Mn(OH)Cl (space group Pnma), (001) surface, ending in H over Cl
functional: r2SCAN+U+rVV10
E_cleav: 29.1 meV/Å^2
half the trace of the surface stress tensor (tensile positive): 0.2 N/m

hexagonal AcPd3Au2 (space group P6/mmm)
functional: DFT-r2SCAN
unscreened plasma energy of the conduction electrons: 4.28 eV
lowest of the three principal unscreened plasma energies: 3.26 eV
first (lowest) plasmon energy: 8.63 eV
negative of the ratio of the real to the imaginary part of the permittivity at 633 nm: 0.02
solar-weighted absorptance of an optically thick sample: 43 %
T_vis of a 10 nm film: 25 %

tetragonal Ba4Ti6CO13 (space group I4/mmm)
functional: DFT-r2SCAN
calculated band gap: 0.00 eV

tetragonal Ti2PdNiZn2In2 (space group P-4m2)
functional: DFT-PBEsol
density of states within about 0.2 eV of the Fermi energy: 0.524 states/eV per atom